First-principles data

At the DFT-PBE level, MoTi [Fd-3m, cubic] shows a net magnetic moment of 0.00 μB per formula unit.

According to RPBE, Cr2YRbO6 [P4/mmm, tetragonal] (remark: another spin order may be lower) has a total spin moment of 4.0 μB/formula unit.

At the DFT-r2SCAN level, LaGa2Al2 [I4/mmm] shows a magnetic moment of 0.00 μB per formula unit.

At the DFT-r2SCAN level, GaHf2Ge [P21/m, monoclinic] shows a total magnetic moment of 0.00 μB/formula unit.